First-principles data

compound, space group, system, method, remark, E_f (close antisite pair) [eV]
CdZn3Se4, "P-4m2, No. 115", "paired Cd-on-Zn and Zn-on-Cd antisites, charge: 0", r2SCAN+rVV10, -, 0.01
Mo2C (dimolybdenum carbide), "P-31m, No. 162", "paired C-on-Mo and Mo-on-C antisites, charge: 0", r²SCAN, "ends as another defect, in which an exchanged atom lies far from the site that it was given", 8.87
MnInO3, P63cm, "In and Mn on each other's sites, charge: 0", r2SCAN+U, -, 1.06
Co3O4, Fd-3m, "Co and O on each other's sites, charge: 0", r2SCAN+U, "ends as another defect, in which an exchanged atom lies far from the site that it was given", 12.25
Ba3Al2Sn2, Immm, "Al and Sn on each other's sites, charge: 0", r²SCAN, -, 0.62
Ba2BiInSe5, "Cmc2_1, No. 36", "paired Bi-on-In and In-on-Bi antisites, charge: 0", r2SCAN+rVV10, -, 0.89
Ta2NiS5 (tantalum nickel sulfide), "Cmcm, No. 63", "paired Ni-on-Ta and Ta-on-Ni antisites, charge: 0", r2SCAN+rVV10, -, 2.79
WMoS4, "Cmm2, No. 35", "paired Mo-on-W and W-on-Mo antisites, charge: 0", r2SCAN+rVV10, -, 0.01
Ru9Zn7Sb8, "Fm-3m, No. 225", "paired Ru-on-Zn and Zn-on-Ru antisites, charge: 0", r²SCAN, -, 0.97
mullite-type Bi2Fe4O9, -, "paired Bi-on-Fe and Fe-on-Bi antisites, charge: 0", r2SCAN+U, -, 2.13
Cr4Al11, "P-1, No. 2", "paired Al-on-Cr and Cr-on-Al antisites, charge: 0", r²SCAN, -, 1.08